We ran HSE06 hybrid DFT on monoclinic CrF5 (chromium pentafluoride) in P2_1, No. 4 and found that its calculated electronic band gap is 3.02 eV.

When CsPaOsO6 in Imma is calculated with r2SCAN meta-GGA, the calculated electronic band gap is 0.00 eV.